According to PBEsol+DMFT, HfNbSeTe3 (Pm) has an electronic heat capacity coefficient γ of 8.940 mJ/(mol K²).

According to PBEsol+DMFT, Ta2Ru3C2N3 (P3m1) has an electronic heat capacity coefficient γ of 10.78 mJ/(mol K²).

According to PBEsol+DMFT, tetragonal Co1 Cu2 Mo1 (#123) (in the unit cell of MoCoNi2) has an electronic heat capacity coefficient γ of 21.240 mJ/(mol K²).

At the PBEsol+DMFT level, the (11-20) facet of rhombohedral C1 Mg1 Ti2 (#166) (film 4.6 angstroms in thickness) shows an electronic heat capacity coefficient γ of 13.948 mJ/(mol K²).

At the PBEsol+DMFT level, CuNb2Sb3 (P-4m2) shows an electronic heat capacity coefficient γ of 9.750 mJ/(mol K²).

According to PBEsol+DMFT, tetragonal Ni8 Sb1 (#139) has an electronic heat capacity coefficient γ of 69.615 mJ/(mol K²).

At the PBEsol+DMFT level, V9Se8 (P1) shows an electronic heat capacity coefficient γ of 40.58 mJ/(mol K²).

According to PBEsol+DMFT, the (10-10) facet of hexagonal Co3 Sc2 Si1 (#194) (film 8.6 angstroms in thickness) has an electronic heat capacity coefficient γ of 22.074 mJ/(mol K²).